Computed values

crystal  symmetry  method  unit cell volume [Å³]  number of atoms in the cell  volume per atom [Å³]
Mg$_3$B$_5$C  Amm2, no. 38  r2SCAN  163.8  18  9.100